Computed values

crystal & symmetry & functional & result \\
\hline
TlAm2F8 & C2/m & r2SCAN & abs(m_spin) on Am (SOC) 4.83 μB \\
rhombohedral RbIn2UBr6 & R3, rhombohedral & r²SCAN+U & abs(m_spin) on U (SOC) 2.68 μB; total spin magnetization with SOC 2.90 μB per formula unit \\